Computed values

Crystal & Symmetry & Method & Volume of the conventional unit cell (8 atoms) [Å³] & Volume per atom [Å³] \\
\hline
WZnN2 & P6_3/mmc & HSE06 & 91.04 & 11.38 \\